DFT results

Calculations on orthorhombic Re₂Ti₅B₆ (space group Cmmm) with r²SCAN yield a unit cell volume (26 atoms) of 273.5 Å³. With r²SCAN, we obtain for SrRh2 (space group Fd-3m) a unit cell volume (24 atoms) of 455.5 Å³. Calculations on tetragonal CoYbSi₃ (space group I4mm) with r²SCAN yield a unit cell volume of 151.9 Å³ and a number of formula units Z of 2. Calculations on B2 ScAl (space group Pm-3m) with PBE yield a unit cell volume of 38.65 Å³ and a number of atoms in the cell of 2. With AM05, we obtain for Ba3ThSe7 (space group Imm2) a unit cell volume (Z = 2) of 682.2 Å³. Calculations on monoclinic GaIn₃Zn₂Te₈ (space group C2) with PBEsol yield a unit cell volume of 894.4 Å³ and a number of formula units Z of 2. With EAM (force field), we obtain for orthorhombic Cu₃Pt (space group Pmmm) (remark: doubtful: it relaxed to a cell whose proportions differ from the given one's by over 8%) a unit cell volume of 47.59 Å³ and a number of formula units Z of 1. With PBE+D3(BJ), we obtain for Janus SnSSe a unit cell volume (3 atoms) of 72.08 Å³. With LDA, we obtain for trigonal ZrTe₂ (space group P3̄m1) a unit cell volume (3 atoms) of 81.98 Å³. With LDA, we obtain for matlockite-type BaFCl (space group P4/nmm) a unit cell volume of 130.6 Å³, a number of formula units Z of 2 and a volume per atom of 21.76 Å³. With revTPSS, we obtain for hexagonal MoP a unit cell volume (2 atoms) of 28.46 Å³. Calculations on triclinic Au₇Pd₄ (space group P1̄) with r²SCAN yield a unit cell volume of 182.4 Å³ and a number of formula units Z of 1.